Calculated properties

compound	symmetry	functional	remark	result
CuPtCo	P4/nmm	MACE-MPA-0 (machine-learned potential)	-	unit cell volume 78.37 Å³; number of atoms in the cell 6
Ti2SnSi3	C2221	DFT-r2SCAN	-	unit cell volume 378.2 Å³; number of formula units Z 4
TiKCl₃	C2/c	r²SCAN+U+rVV10	-	unit cell volume (20 atoms) 507.4 Å³
VLu₂O₅	C2/m	r²SCAN+U	-	cell volume V (Z = 4) 390.1 Å³
Li₂B₂TeSe₃	C2	DFT-r2SCAN	-	unit-cell volume 305.8 Å³; number of formula units Z 2
Zn₂CuP₂O₈	P1̄	DFT-HSE06	-	unit-cell volume 146.3 Å³; number of atoms in the cell 13
Mg₃Sb₂P₄	P4̄3m	vdW-DF-cx	-	cell volume (Z = 1) 235.3 Å³
Sc3VN4	Cmmm	DFT-r2SCAN	-	volume of the conventional unit cell 170.7 Å³; number of atoms in the cell 16; volume per atom 10.67 Å³
Ni2Si3	P63/mmc	AM05	-	unit cell volume (10 atoms) 126.9 Å³
Ga2InNSb2	Cm	PET-OMAD-S (machine-learned potential)	-	volume of the unit cell 277.4 Å³; number of atoms in the cell 12; volume per atom 23.12 Å³
Hg₃STe₂	Imm2	DFT-r2SCAN	-	volume of the conventional unit cell 386.3 Å³; number of formula units Z 2
zirconium orthosilicate (ZrSiO₄)	P312	DFT-PBE	-	volume of the unit cell (Z = 2) 284.7 Å³
Ti₄O	Pm3̄m	HSEsol	-	unit-cell volume (5 atoms) 68.76 Å³
Pb3TiO6	Cmc21	r²SCAN+rVV10	-	unit cell volume (40 atoms) 608.4 Å³
Ni₂IrNb₃	P4/mmm	DFT-r2SCAN	-	unit-cell volume 88.33 Å³; number of atoms in the cell 6
AuBa₇Sb₂O₂	I4/mmm	r²SCAN+rVV10	-	cell volume V 805.4 Å³; number of formula units Z 2
V₂Se₃	R3̄c	DFT-PBEsol	not the ground state; doubtful	conventional cell volume (hexagonal axes) 527.9 Å³; number of atoms in the cell 30
D022 titanium trialuminide	-	DFT-PBE	-	conventional cell volume 127.3 Å³; number of formula units Z 2; volume per atom 15.91 Å³
InHg₇S₆Cl₅	P1̄	DFT-PBE	-	unit cell volume (Z = 2) 1073 Å³
RuTaLiGe	F4̄3m	DFT-PBEsol	-	unit cell volume (Z = 4) 221.3 Å³; volume per atom 13.83 Å³
Ba2YInSe5	Cmc21	DFT-r2SCAN	-	unit cell volume (36 atoms) 1102 Å³; volume per atom 30.61 Å³
wurtzite zinc(II) selenide	-	DFT (LDA)	-	unit-cell volume 86.69 Å³; number of formula units Z 2
CrSnF4	I4/mcm	r²SCAN+U	-	cell volume 353.0 Å³; number of atoms in the cell 24
C54 NbSi2	Fddd	DFT-r2SCAN	-	unit cell volume (24 atoms) 352.1 Å³; volume per atom 14.67 Å³
FeScSi	Pnma	DFT-r2SCAN	-	cell volume V (12 atoms) 184.6 Å³
ordered ZrSe₁.₂₅S₀.₇₅	P1	GFN1-xTB (tight binding)	-	cell volume V 266.8 Å³; number of atoms in the cell 12
iridium diboride (IrB₂)	Pmmn	PET-OMat-S (machine-learned potential)	-	volume of the unit cell (Z = 2) 57.26 Å³
Cd6SeTe5	R3	DFT (LDA)	-	unit cell volume (hexagonal axes) 1169 Å³; number of atoms in the cell 36; volume per atom 32.48 Å³
Sn₃CoGe₈Te₁₂	P1	r²SCAN+rVV10	-	unit cell volume 672.2 Å³; number of atoms in the cell 24; volume per atom 28.01 Å³
Zn5S4Te	R-3m	DFT-PBEsol	-	unit cell volume (hexagonal axes) 514.0 Å³; number of formula units Z 3
Ge2S3Br2	P-3	r²SCAN+D4	-	volume of the unit cell 824.6 Å³; number of formula units Z 4
magnesium chromite (MgCr₂O₄)	Cmcm	r²SCAN+D4	-	unit cell volume (28 atoms) 258.7 Å³; volume per atom 9.240 Å³